Calculated properties

Q: What does r²SCAN give for Os5Gd2NaSi5 in P4/nmm (remark: the magnetic order is undecided)?
A: The magnetic moment per formula unit is 14.38 μB.

Q: What does r²SCAN give for La2C in R-3m?
A: The magnetic moment per formula unit is 0.00 μB.

Q: What does r²SCAN give for Pd3Si in R-3c?
A: The magnetic moment per formula unit is 0.00 μB.

Q: What does r²SCAN give for ThCr2Si2-type Co2LaSi2 in I4/mmm?
A: The magnetic moment per formula unit is 0.00 μB.

Q: What does r²SCAN give for NbIrMgO6 in P4_2nm?
A: The magnetic moment per formula unit is 0.00 μB.

Q: What does r²SCAN give for C6H9AsO6 in R3c?
A: The magnetic moment per formula unit is 0.00 μB.

Q: What does r²SCAN give for RhCa2Si in P4/nmm?
A: The magnetic moment per formula unit is 0.2 μB.

Q: What does LDA give for alpha′-FeCo?
A: The magnetic moment per formula unit is 4.36 μB.

Task: estimate the r²SCAN result for Ag4Hg4V3O16P in C2.
Answer: magnetic moment per formula unit 0.00 μB

Q: What does r2SCAN+U give for Sr3CrSbO7 in I4mm?
A: The magnetic moment per formula unit is 0.00 μB.

Q: What does SOGGA11 give for Pt5Co4 in I4/mmm?
A: The magnetic moment per formula unit is 8.79 μB.

Task: estimate the HSEsol result for CrNb5N6 in C2/m (remark: not the ground state).
Answer: magnetic moment per formula unit 3.04 μB

Task: estimate the r²SCAN result for Ru2Mn4KTe2 in I4/mmm.
Answer: magnetic moment per formula unit 0.00 μB

Task: estimate the r2SCAN+rVV10 result for Rh2SbTe6 in P-31m.
Answer: magnetic moment per formula unit 0.00 μB

Q: What does r²SCAN give for NdSBr in P2_1/c (remark: 4f moments left out)?
A: The magnetic moment per formula unit is 0.00 μB.

Task: estimate the r2SCAN+rVV10 result for CuSbS in Pnma.
Answer: magnetic moment per formula unit 0.00 μB